First-principles data

Within r2SCAN, Y₂CoNi₃As₄ (P4̄m2, tetragonal) is found to have a free-carrier plasma frequency of 3.46 eV, an rms Fermi velocity ⟨v_F²⟩^(1/2) of 5.54 ×10⁵ m/s, a product of electrical resistivity ρ and carrier mean free path λ of 24.2 ×10⁻¹⁶ Ω m², a plasma frequency along the direction where it is lowest of 2.95 eV, a ħω_p (max) of 3.69 eV and a ρλ along the most favorable axis of 21.3 ×10⁻¹⁶ Ω m². K₄CaUSi₄O₁₄ (P4̄n2, tetragonal) was studied in r2SCAN (remark: has imaginary modes; without LO-TO splitting), where its highest optical phonon frequency at Γ equals 1110 cm-1.